Simulation summary

We ran r2SCAN+U+rVV10 on Cl6 Ni1 Rb1 Tl1 (space group P312) and found that its absolute local spin moment on Ni including SOC is 1.69 μ_B and its total spin magnetization with SOC is 2.00 μB per formula unit.

When Am (space group Fm3̄m) is calculated with r2SCAN, the absolute local spin moment on Am including SOC is 6.75 μ_B.